DFT results

CuAg$_{3}$I$_{4}$ in R$\bar{3}$m, No. 166 | PET-OMAD-S (machine-learned potential) | unit cell volume (hexagonal axes, Z = 3) 613.6 Å³ | volume per atom 25.57 Å³
GaScY$_{2}$O$_{6}$ in R3, No. 146 | r2SCAN | unit cell volume (hexagonal axes, 30 atoms) 377.2 Å³
SnAlAuTe$_{4}$ in I$\bar{4}$, No. 82 | HSE06+D3 | unit cell volume 429.2 Å³ | number of formula units Z 2
GdCeSi$_{2}$I$_{2}$ in P3m1, No. 156 | r2SCAN+rVV10 | unit cell volume (6 atoms) 171.4 Å³